Computed values

Within optB88-vdW, HgInGaTe4 (Aem2, No. 39) is found to have a unit cell volume of 973.8 Å³ and a number of formula units Z of 4.
Within r2SCAN, Na2SnTeO6 (R-3, No. 148) is found to have a unit cell volume (hexagonal axes) of 346.6 Å³, a number of atoms in the cell of 30 and a volume per atom of 11.55 Å³.
C10H12N2O8S2 (P-1, No. 2) was studied in rVV10, where its unit cell volume (34 atoms) equals 349.6 Å³ and its volume per atom equals 10.28 Å³.
PbGa2S4 (I-4, No. 82) was studied in r2SCAN, where its unit cell volume (14 atoms) equals 340.8 Å³ and its volume per atom equals 24.34 Å³.
α-AgAlO2 was studied in PBEsol, where its unit cell volume (hexagonal axes, Z = 3) equals 131.4 Å³.
CsLaAuSb (R3m, No. 160) was studied in r²SCAN+rVV10, where its unit cell volume (hexagonal axes) equals 486.4 Å³ and its number of atoms in the cell equals 12.
W2Ti (Cmmm, No. 65) was studied in r²SCAN+D3(BJ), where its unit cell volume (Z = 4) equals 187.4 Å³ and its volume per atom equals 15.61 Å³.
Within PBE, 3R-CaSi2 is found to have a unit cell volume (hexagonal axes) of 202.5 Å³, a number of formula units Z of 3 and a volume per atom of 22.50 Å³.
Cu2ZnSnO4 (C2/m) was studied in PET-MAD-S 1.6 (machine-learned potential), where its unit cell volume (Z = 2) equals 199.4 Å³.
Cu3SnO5 (P212121, No. 19) was studied in r²SCAN+U, where its unit cell volume (Z = 4) equals 395.6 Å³.
Within PET-OMat-S (machine-learned potential), Ba2AgAuP2 (P-6m2, No. 187) is found to have a unit cell volume (6 atoms) of 159.0 Å³.
gamma-Ni31Si12 was studied in HSE06+D3, where its unit cell volume equals 437.7 Å³ and its number of atoms in the cell equals 43.
ordered SnTe0.5Se0.5 (R3m, No. 160) was studied in r²SCAN+rVV10, where its unit cell volume (hexagonal axes) equals 353.3 Å³ and its number of atoms in the cell equals 12.
Within PBEsol, KTaF6 (R-3m, No. 166) is found to have a unit cell volume (hexagonal axes, 24 atoms) of 387.2 Å³.
Within PBEsol, BeP2 (C2/c, No. 15) is found to have a unit cell volume (Z = 16) of 745.1 Å³.
Li6O(AsO4)Br (F-43m, No. 216) was studied in r2SCAN, where its unit cell volume equals 599.0 Å³ and its number of formula units Z equals 4.